Compound; Symmetry; Theory; Result
La2Rh2In; Immm; r²SCAN; "ε_2 at 0.5 eV excluding the intraband (Drude) term 54; ε_2 at 0.75 eV excluding the intraband (Drude) term 41; ε_2 at 1 eV excluding the intraband (Drude) term 28; ε_2 at 1.25 eV excluding the intraband (Drude) term 19; ε_2 at 1.5 eV excluding the intraband (Drude) term 18; ε_2 at 2 eV excluding the intraband (Drude) term 17"
ZrPd6Al5; Cmmm; r²SCAN; "ε_2 at 3 eV excluding the intraband (Drude) term 9.6; ε_2 at 5 eV excluding the intraband (Drude) term 7.8"
hexagonal LuNiP; P6₃/mmc; r²SCAN; "ε_2 at 3 eV excluding the intraband (Drude) term 6.6; ε_2 at 5 eV excluding the intraband (Drude) term 9.3"
tetragonal Sc₃Rh₂Pd; P4/mmm; r²SCAN; "ε_2 at 3 eV excluding the intraband (Drude) term 6.3; ε_2 at 5 eV excluding the intraband (Drude) term 13"